First-principles data

With r2SCAN meta-GGA, we obtain for CrVWO6 (P42nm) a unit cell volume of 187.7 Å³ and a number of formula units Z of 2.
Calculations on Co5CuTi6 (Cmmm) with EAM (force field) yield a unit cell volume (Z = 2) of 342.4 Å³.
Calculations on Ba$_2$SrGe$_2$ (P2$_1$/c, #14) with r2SCAN meta-GGA yield a unit cell volume of 1789 Å³, a number of formula units Z of 10 and a volume per atom of 35.77 Å³.
Calculations on Cs$_2$CuMnI$_6$ (I4/mmm, #139) with DFT (PBEsol) yield a unit cell volume (Z = 2) of 728.7 Å³.